Simulation summary

We ran DFT-r2SCAN on the (011) surface of ZrVIr [Amm2] and found that its E$_{surf}$ is 2.6 J/m^2.
We ran DFT-PBEsol on tetragonal AlAsIn$_{2}$P$_{2}$ [I$\bar{4}$m2] (remark: doubtful) and found that its static k value is 14.
We ran r²SCAN with HSE06 band edges on Sb substituting for Se in tetragonal copper selenophosphate [I$\bar{4}$2m] (in the growth limit that most favours this defect) (remark: further charges may be stable) and found that its formation energy (charge +1, Fermi level at VBM) is 1.88 eV, its formation energy (charge 0, Fermi level at VBM) is 1.36 eV and its formation energy (charge -1, Fermi level at VBM) is 2.57 eV.
When tetragonal In$_{9}$SnY$_{2}$ [P4/mmm] is calculated with DFT-r2SCAN, the CIE L* is 92, the CIELAB a* is -2, the colour coordinate b* is 4 and the chroma C* is 5.
When tetragonal Ga$_{2}$NSc$_{4}$ [I4/mmm] is calculated with DFT-PBEsol, the frequency of the lowest Γ-point optical mode (negative values denote imaginary frequencies) is 117.0 1/cm.
When TaPt3 [Pm-3m] is calculated with DFT-PBEsol, the frequency of the lowest Γ-point optical mode (negative values denote imaginary frequencies) is 104.1 1/cm.
We ran DFT-r2SCAN on rhombohedral Al$_{5}$Ga$_{2}$N$_{7}$ [R3m] and found that its m$_{h}$* (harmonic average over directions) is 0.704 m_0.
As measured, unstrained ZnO (wurtzite, P63mc) has a band gap of 3.2 eV. When zincite (zinc(II) oxide) (uniaxially strained by +1% along [1$\bar{1}$00], zero transverse strain) is calculated with DFT-PBEsol, the theoretical direct band gap is 0.684 eV.
When triclinic PbC$_{4}$NH$_{5}$S$_{2}$ [P$\bar{1}$] is calculated with r²SCAN shifted to the HSE06 gap + SOC, the static index of refraction (electronic only) is 2.20, the high-frequency dielectric constant ε$_{∞}$ is 4.85, the RI at 589 nm is 2.38, the optical birefringence (λ → ∞) is 0.310, the optical anisotropy Δn (589 nm) is 0.401 and the Abbe number is 6.9.
When melt-quenched amorphous Hf–Si–Zr–Ta–O (24.7 at.% Hf, 3 at.% Si, 3 at.% Zr, 2.3 at.% Ta and 67.1 at.% O) is calculated with DFT-r2SCAN (remark: a learned potential made the glass), the DC dielectric constant is 18.422.
When TlAgBe2Cl6 [C2/c] is calculated with DFT-r2SCAN, the theoretical minimum direct band gap with spin-orbit coupling is 4.07 eV.
When the a-Hf$_{0.8}$Ti$_{0.2}$O$_{2}$/single-layer MoS$_{2}$ interface is calculated with r²SCAN with hybrid band edges (remark: a learned potential made the glass; this method failed its lab check), the conduction-band offset ΔE$_{c}$ (barrier for electrons) is 1.716 eV and the valence-band offset ΔE$_{v}$ (barrier for holes) is 1.788 eV.